{"compound": "Cs2TeO3 (cesium tellurite)", "space_group": "P321", "method": "r2SCAN and r2SCAN+rVV10", "highest polar longitudinal frequency [cm-1]": 768}